DFT results

strontium monoxide (space group P6_3/mmc, #194); DFT (r2SCAN); unit-cell volume 68.76 Å³; number of atoms in the cell 4
CrZr6I12 (space group R-3, #148); r2SCAN+rVV10; unit-cell volume (hexagonal axes, Z = 3) 1937 Å³
SrAl2TiO6 (space group R32, #155); rSCAN; unit-cell volume (hexagonal axes, Z = 3) 302.8 Å³
La4YGa5 (space group P4/mmm, #123); PET-MAD-S 1.6 (machine-learned potential) (remark: doubtful: it relaxed to a cell whose proportions differ from the given one's by over 8%); unit-cell volume 258.3 Å³; number of atoms in the cell 10; volume per atom 25.83 Å³
GeTe (space group P63mc); optB86b-vdW; unit-cell volume (8 atoms) 223.5 Å³
ZrPtCuIn (space group P42/mmc); DFT (PBEsol); unit-cell volume (8 atoms) 135.6 Å³
CdZnO2 (space group R3m, #160); MACE-MPA-0 (machine-learned potential); unit-cell volume (hexagonal axes, 12 atoms) 174.8 Å³; volume per atom 14.57 Å³
Ni20GaSn2B6 (space group Fm-3m, #225); DFT (r2SCAN); unit-cell volume (Z = 4) 1162 Å³
TiGeSi (space group Fdd2, #43); DFT (r2SCAN); unit-cell volume 357.4 Å³; number of atoms in the cell 24; volume per atom 14.89 Å³
Cs3Rb2CuSb2 (space group R-3m, #166); PET-OMat-S (machine-learned potential); unit-cell volume (hexagonal axes, Z = 3) 1048 Å³
VRhPt2 (space group Ama2); DFT (r2SCAN); unit-cell volume 228.6 Å³; number of formula units Z 4
zinc-blende gallium monoarsenide; bond-order (force field); unit-cell volume (8 atoms) 181.7 Å³